Calculated properties

In5As4Sb (space group #44) | GFN1-xTB (tight binding) | unit-cell volume: 585.7 Å³ | number of atoms in the cell: 20
Os2VGa (space group #225) | r²SCAN+rVV10 | cell volume V (Z = 4): 216.0 Å³ | volume per atom: 13.50 Å³
Rb2V3O8 (space group #100) | r²SCAN+U | conventional cell volume (26 atoms): 444.3 Å³
LaY2Fe8Ni (space group R3m) | MACE-MPA-0 (machine-learned potential) | unit cell volume (hexagonal axes): 572.8 Å³ | number of formula units Z: 3
K2HgSiS4 (space group I-42m) | PBEsol | unit-cell volume: 440.3 Å³ | number of formula units Z: 2
VCo2Zn (space group #225) | r²SCAN | unit cell volume: 186.4 Å³ | number of atoms in the cell: 16
Sc3Pd2Al4 (space group P-6) | r²SCAN | cell volume V (9 atoms): 160.6 Å³
TiGeO4 (space group #65) | PBE | unit cell volume: 123.2 Å³ | number of atoms in the cell: 12